First-principles data

formula & case & theory & upper cut-off frequency enclosing 50% of the integrated spectral thermal conductivity κ(ω) [cm^-1] & upper cut-off frequency enclosing 90% of the integrated spectral thermal conductivity κ(ω) [cm^-1] \\
\hline
perovskite CuSeO$_{3}$ & at T = 300 K & r2SCAN & 59 & 161 \\